trigonal ordered Si0.5Ge0.5 in P3m1 by Tersoff (force field) => cell volume V (6 atoms) 127.6 Å³